Simulation summary

gallium nitride, pair made of a substitutional C impurity at the Ga site and a H interstitial (C_Ga–H_i) by DFT-r2SCAN -> metastable transition level above valence band (+2/+1) 1.62 eV, metastable transition level above valence band (+1/0) 1.66 eV